compound  space group  method  result
InTe2  P-3m1, No. 164  r2SCAN+rVV10, harmonic  minimum optical phonon frequency at q = 0 (r2SCAN, imaginary given as negative) 91 cm⁻¹; maximum Γ-point phonon frequency ω_max (r²SCAN, no non-analytic term correction) 137 cm⁻¹; minimum r2SCAN phonon frequency at cell-doubling zone-boundary points (negative if imaginary) -32 cm⁻¹; softest unstable phonon frequency calculated with the r2SCAN functional (negative, or 0 if there is none) -32 cm⁻¹; max. phonon freq. (r2SCAN) 140 cm⁻¹
NbF4  I4/mmm  harmonic phonons (r2SCAN+rVV10, with PBEsol+U's Born charges)  minimum optical phonon frequency at q = 0 (r2SCAN, imaginary given as negative) 71 cm⁻¹; maximum Γ-point phonon frequency ω_max (r²SCAN, no non-analytic term correction) 647 cm⁻¹; minimum r2SCAN phonon frequency at cell-doubling zone-boundary points (negative if imaginary) 43 cm⁻¹; softest unstable phonon frequency calculated with the r2SCAN functional (negative, or 0 if there is none) 0 cm⁻¹; max. phonon freq. (r2SCAN) 760 cm⁻¹; mean vibrational frequency from the r²SCAN functional 284 cm⁻¹